Simulation summary

We ran the study of a defect (r²SCAN, against HSE06's band edges) on a P-for-S substitution in Ca4HfZr3S12 (R3) and found that its defect's formation energy in mid-gap, under the growth that favours it is 1.85 eV.
We ran r²SCAN with HSE06 band edges on BaSi6 on Si (001), with segregated Be (remark: this method failed its lab check) and found that its electron barrier is 0.52 eV and its hole barrier is 0.60 eV.
We ran DFT-HSE06 on a Cd-for-Ga substitution complexed with the P vacancy in GaP and found that its transition level above valence band (+2/0) is 0.29 eV, its transition level below conduction band (+2/0) is 1.94 eV, its transition level above valence band (0/-1) is 1.55 eV, its transition level below conduction band (0/-1) is 0.69 eV, its transition level above valence band (-1/-2) is 1.65 eV and its transition level below conduction band (-1/-2) is 0.59 eV.
We ran DFT-r2SCAN on SmVO4 (I41/amd) and found that its density is 5.22 g/cm³ and its energy above competing phases is -237 meV/atom.
When BaCuPuSe3 (Cmcm) is calculated with r²SCAN+rVV10, the distance to the next valence band of its spin is 0.25 eV.
We ran r²SCAN+rVV10 with HSE06 band edges on the Ga vacancy in AgMg2GaTe4 (I-42m) and found that its zero phonon line (electron capture at charge 0) is 1.25 eV, its relaxation energy (electron capture at charge 0) is 1.11 eV, its mean phonon energy (electron capture at charge 0) is 15 meV, its lower bound on the Huang Rhys factor (electron capture at charge 0) is 76.5 and its classical barrier to nonradiative capture (electron capture at charge 0) is 0.00 eV.
When amorphous Si93Al7 oxynitride with 35% N is calculated with r²SCAN+rVV10 (remark: a learned potential made the glass), the mean Born charge (Al) is 2.65 e, the mean Born charge (N) is -2.09 e, the mean Born charge (O) is -1.78 e and the mean Born charge (Si) is 3.19 e.
We ran DFT-HSE06 on Cs2HgOH (P21/m) and found that its theoretical band gap is 0.0 eV.
When LaAu2Sn (Fm-3m) is calculated with DFT-r2SCAN, the mean Bader basin volume (La) is 20.2 Å³, the mean Bader basin volume (Au) is 25.3 Å³ and the mean Bader basin volume (Sn) is 23.5 Å³.
We ran DFT-r2SCAN on Y2CoPt (Amm2) and found that its mean Bader basin volume (Y) is 16.5 Å³, its mean Bader basin volume (Co) is 24.0 Å³ and its mean Bader basin volume (Pt) is 30.6 Å³.
When Sc4HfRu5 (P4/mmm) is calculated with DFT-r2SCAN, the nearest neighbours (Sc–Ru) is 2.75 Å and the nearest neighbours (Hf–Ru) is 2.76 Å.
We ran r²SCAN and r²SCAN+rVV10 on Sr4BiAsO (I4mm) and found that its highest polar longitudinal frequency is 356 cm-1.
When ScNiSn2 (Cmcm) is calculated with DFT-r2SCAN, the electrons per atom (filled shells, Sc 3d) is 1.8, the band centre from the Fermi level (filled shells, Sc 3d) is -1.86 eV, the electrons per atom (filled shells, Ni 3d) is 9.0, the band centre from the Fermi level (filled shells, Ni 3d) is -2.20 eV, the electrons per atom (filled shells, Sn 5s) is 1.4 and the band centre from the Fermi level (filled shells, Sn 5s) is -8.27 eV.
When Al5P2As3 (I-4m2) is calculated with DFT-PBEsol, the volume is 22 Å³/atom.
When W3Ni2N (P4132) is calculated with DFT-r2SCAN, the field gradient Vzz (W) is 22.4 ×10²¹ V/m², the field gradient's asymmetry (W) is 0.63, the field gradient Vzz (Ni) is 0.08 ×10²¹ V/m², the field gradient's asymmetry (Ni) is 0.00, the quadrupole coupling size (Ni) is 0.313 MHz and the highest NQR line (Ni) is 0.157 MHz.
When Ag2CuFeO4 (P2/m) (temperature: 300, grain: 1) is calculated with Boltzmann equation in r²SCAN+U, the mean width of the phonons, as a share of their frequency, at 300 K by the Boltzmann equation in r2SCAN+U is 1.24 % and the share of the lattice thermal conductivity that is tunnelling between modes at 300 K by the Boltzmann equation in r2SCAN+U is 1.05 %.
When La2NiIr3Al4 (P-4m2) is calculated with DFT-r2SCAN, the mean Bader basin volume (La) is 20.6 Å³, the mean Bader basin volume (Ni) is 18.4 Å³, the mean Bader basin volume (Ir) is 32.4 Å³ and the mean Bader basin volume (Al) is 7.3 Å³.
We ran DFT-r2SCAN on thiospinel CuHf2S4 (remark: metallic, and in good metals electrons carry most of the heat) and found that its bulk over shear modulus is 2.66, its longitudinal sound speed is 4.72 km/s, its transverse sound speed is 2.36 km/s, its mean sound speed is 2.65 km/s, its Debye temperature is 293 K and its minimum lattice thermal conductivity is 0.72 W/(m K).
We ran r²SCANh on orthorhombic LaScO3 and found that its formation energy is -3.9 eV/atom.
When LiAcHf2N4 (Cmcm) is calculated with DFT-r2SCAN, the energy above hull is 0.0 meV/atom, the cohesive energy is 6.30 eV/atom, the density is 10.53 g/cm³ and the formation energy with spin-orbit coupling is -1.671 eV/atom.
When Mg2RuIrZn2 (Amm2) (1/1 superlattice) is calculated with MGGAC, the density of states within about 0.4 eV of the Fermi level is 0.381 states/eV per atom, the spin polarisation near the Fermi level is -20.06 % and the largest spin moment on one atom is 0.859 μB.
When the (001) surface of TiPd4Ni3Ge4 (P-42m) (19.2-Å-thick slab) is calculated with DFT-PBEsol, the magnetic moment is 0.0 μB/atom.
We ran DFT-r2SCAN on Ti6Pt5Zn (C2/m) and found that its field gradient Vzz (Zn) is -2.91 ×10²¹ V/m², its field gradient's asymmetry (Zn) is 0.42, its quadrupole coupling size (Zn) is 8.58 MHz and its highest NQR line (Zn) is 2.49 MHz.
We ran r²SCAN+rVV10 on C20H12Cl2HgN2 (P2/c) and found that its electron effective mass is 9.80 m_e.